{"formula": "Be2Cd2ZnHgS6", "sg": "Cm", "case": "+2.25% shear strain between [100] and [010]", "xc": "DFT (PBEsol)", "calculated bandgap energy [eV]": 1.28}
{"formula": "P4/nmm PrSF(001) on Fm-3m Li2S(111)", "xc": "r²SCAN+rVV10 with HSE06 band edges", "remark": "4f levels left out", "VBM of PrSF relative to Li2S [eV]": -1.02, "CBM of PrSF relative to Li2S [eV]": -3.26}
{"formula": "AgCuCdSiTe4", "sg": "I-4", "case": "temperature: 300", "xc": "r2SCAN meta-GGA", "maximum directional lattice thermal conductivity at 300 K from the Boltzmann transport equation with r2SCAN [W/mK]": 2.12, "average lattice thermal conductivity κL at 300 K without isotope scattering (Boltzmann transport equation, r2SCAN) [W/mK]": 2.13, "relative weight of four-phonon processes in the scattering of heat-conducting phonons at 300 K (r2SCAN Boltzmann transport) [%]": 17.7, "phonon mean-free-path at a normalised accumulated thermal conductivity of 0.5 at 300 K (Peierls–Boltzmann equation, r²SCAN) [nm]": 107.0, "κL along a at 300 K (BTE, r2SCAN) [W/mK]": 2.12, "lattice thermal cond. κ_latt ∥ b (T = 300 K, r2SCAN, Boltzmann eq.) [W/mK]": 2.12}
{"formula": "PrMg(111) [Pm-3m]/PtCoO2(0001) [R-3m]", "xc": "r²SCAN+rVV10", "interfacial work of separation [J m-2]": 4.92, "shortest nearest-neighbor distance across the interface [Å]": 2.63, "contact potential difference V_CPD [eV]": -2.68}
{"formula": "CaMgPtIn", "sg": "Cmc21", "xc": "r2SCAN meta-GGA", "unscreened Drude plasma energy [eV]": 4.13, "unscreened plasma energy (minimum over polarisation directions) [eV]": 2.56, "lowest bulk plasmon energy [eV]": 11.19, "LSPR quality factor −ε′/ε″ (λ = 633 nm)": 0.70, "opaque-surface solar absorptance α_sol [%]": 38, "daylight transmission at 10 nm thickness [%]": 38}
{"formula": "WSi2(001) [I4/mmm]/MoS2(0001) [P63/mmc], fit 2", "xc": "r²SCAN+rVV10", "shortest nearest-neighbor distance across the interface [Å]": 2.49, "interface dipole Δ [eV]": -0.318}
{"formula": "Ca5MgAg4", "sg": "P4/mmm", "xc": "r2SCAN meta-GGA", "400–700 nm absorption cross section per volume of a sphere in water in the small-particle limit [μm²/μm³]": 45, "700–1350 nm absorption cross section per volume of a sphere in water in the small-particle limit [μm²/μm³]": 6.7}
{"formula": "Y5Mo2O12", "sg": "C2/m", "xc": "HSE06 hybrid DFT", "calculated minimum direct band gap [eV]": 1.37}
{"formula": "LaRhAs2", "sg": "R-3m", "xc": "r2SCAN meta-GGA", "per-atom electron population of the occupied La(5d) states": 2.1, "per-atom electron population of the occupied La(4f) states": 0.2, "occupied La 4f band center relative to the Fermi level [eV]": -1.94, "per-atom electron population of the occupied Rh(4d) states": 8.2, "occupied Rh 4d band center relative to the Fermi level [eV]": -3.18, "per-atom electron population of the occupied As(4s) states": 1.5}
{"formula": "AuIn2", "sg": "Fm-3m", "case": "Sb_In, 1 in 16", "xc": "HSE06 hybrid DFT", "average DOS within approximately ±0.4 eV of the Fermi level [states/eV per atom]": 0.301}
{"formula": "CaSbO2I", "sg": "P21/m", "xc": "r2SCAN meta-GGA", "average Bader volume of Ca [Å³]": 13.2, "average Bader volume of Sb [Å³]": 20.6, "average Bader volume of O [Å³]": 15.3, "average Bader volume of I [Å³]": 46.7}
{"formula": "beryllium fluoride", "sg": "C2/m", "xc": "r²SCAN+rVV10", "bulk modulus K [GPa]": 12, "experiment": "BeF2 (amorphous): bulk modulus 19 GPa (adiabatic)"}
{"formula": "HgZnAs4", "sg": "C2", "xc": "r2SCAN meta-GGA", "volumetric mass density [g/cm3]": 6.48, "decomposition energy ΔEd (compound minus competing phases) [meV atom⁻¹]": 49, "cohesive energy (E_coh) [eV atom⁻¹]": 2.30}
{"formula": "Na3Ca3GaP4", "sg": "P63mc", "xc": "r2SCAN meta-GGA", "average vibrational frequency of the sodium atoms [1/cm]": 161, "average vibrational frequency of the calcium atoms [1/cm]": 164, "average vibrational frequency of the gallium atoms [1/cm]": 171, "average vibrational frequency of the phosphorus atoms [1/cm]": 223}
{"formula": "Sr3VAsO8", "sg": "R3m", "xc": "r2SCAN meta-GGA", "volumetric mass density [g/cm3]": 4.719, "average distance from each atom to its closest neighbor [Å]": 1.874, "a [Å]": 5.599, "unit-cell edge length c [Å]": 20.09, "mean separation ⟨d⟩ between vanadium and its 4 closest neighbors [Å]": 1.706}
{"formula": "Y3Ag2", "sg": "Cmmm", "xc": "r²SCAN+SOC", "average DOS within approximately ±0.2 eV of the Fermi level [states/eV per atom]": 0.857}